At the r²SCAN+rVV10 level, I4/mcm Fe2B(101) on Pm-3m TlBr(110) shows a shortest nearest-neighbor distance across the interface of 2.50 angstrom and an interface dipole barrier of 0.149 eV.

According to r²SCAN+rVV10, trigonal GaPO$_{4}$(0001)/trigonal AlPO$_{4}$(0001) has a shortest nearest-neighbor distance across the interface of 1.75 angstrom.

At the r²SCAN+rVV10 level, orthorhombic TiSi(001)/monoclinic Ba$_{2}$Bi$_{2}$O$_{5}$(100) shows a shortest nearest-neighbor distance across the interface of 1.78 angstrom and an interface dipole barrier of 0.688 eV.

At the r²SCAN+rVV10 level, trigonal TiSe$_{2}$(0001)/orthorhombic LaYO$_{3}$(110) shows a shortest nearest-neighbor distance across the interface of 3.18 angstrom and an interface dipole barrier of 1.05 eV.

According to r²SCAN+rVV10, hcp Lu(10$\bar{1}$0)/orthorhombic SrSnO$_{3}$(010) has a shortest nearest-neighbor distance across the interface of 2.03 angstrom and an interface dipole barrier of 2.43 eV.

At the r²SCAN+rVV10 level, tetragonal Zr$_{9}$S$_{2}$(001)/ferroelectric orthorhombic ZrO$_{2}$(100) shows a shortest nearest-neighbor distance across the interface of 2.14 angstrom and an interface dipole barrier of -0.73 eV.

According to r²SCAN+rVV10, tetragonal ZrSiS(001)/rhombohedral SrCeN$_{2}$(10$\bar{1}$4) has a shortest nearest-neighbor distance across the interface of 2.92 angstrom and an interface dipole barrier of 1.70 eV.

At the r²SCAN+rVV10 level, cubic La(111)/rhombohedral AgScO$_{2}$(01$\bar{1}$2) shows a shortest nearest-neighbor distance across the interface of 2.32 angstrom and an interface dipole barrier of 0.11 eV.

According to r²SCAN+rVV10, hexagonal C(0001)/rosiaite-type PbSb$_{2}$O$_{6}$(11$\bar{2}$0) has a shortest nearest-neighbor distance across the interface of 2.90 angstrom and an interface dipole barrier of -0.35 eV.

According to r²SCAN+rVV10, cubic TaC(100)/orthorhombic BaTiO$_{3}$(100) has a shortest nearest-neighbor distance across the interface of 2.05 angstrom and an interface dipole barrier of -0.52 eV.

At the r²SCAN+rVV10 level, Pu2C3-type Y$_{2}$C$_{3}$(100)/cubic ZnS(100) shows a shortest nearest-neighbor distance across the interface of 2.03 angstrom and an interface dipole barrier of -1.42 eV.

According to r²SCAN+rVV10, Fm-3m Au(100) on F-43m BP(100) has a shortest nearest-neighbor distance across the interface of 2.20 angstrom and an interface dipole barrier of -0.159 eV.